Simulation summary

Compound	Space group	Case	Theory	Remark	Result
monoclinic NbBeRbO4	P21	-	DFT-r2SCAN	-	V/N 15 Å³ per atom
rhombohedral KGeBr3	R3c	hydrogen interstitial (H_i)	r2SCAN+rVV10, against HSE06's band edges	-	E_C − E_D 2.34 eV; acceptor level of interstitial hydrogen above the valence-band maximum 0.73 eV; ionisation energy of the defect's deepest level with respect to the closer band edge 0.73 eV
hexagonal CoRb3S3	P63/m	-	DFT-r2SCAN	the magnetic order is undecided	maximum local moment m_max 2.52 μ_B; magnetisation μ_0M 0.18 T; lowest energy among non-FM spin configurations, referenced to FM 0.0 meV per magnetic atom
wurtzite AlN	P63mc	-1% biaxial strain in the (0001) plane	PET-OMat-S (machine-learned potential)	-	E_strain 3.123 meV per atom; direction-averaged in-plane stress σ_ip (positive for tension) -4.773 GPa
orthorhombic CoFeB	Ima2	biaxially strained by +1.5% in the (001) plane	DFT-PBEsol	-	theoretical energy band gap 0.0 eV
rhombohedral NaNCO	R3m	mercury atom occupying a sodium lattice site (Hg_Na), substituted fraction x = 1/8	DFT-HSE06	-	theoretical occupied-unoccupied gap 1.036 eV; net μ_spin per cell 1 μ_B; max. atomic spin moment m_s 0.448 μ_B
triclinic Fe2NiO4	P-1	-	r2SCAN+U	-	V/N 10 Å³ per atom
CuGe4P3	Amm2	-	DFT-r2SCAN	-	total magnetic moment per atom 0.0 μB/atom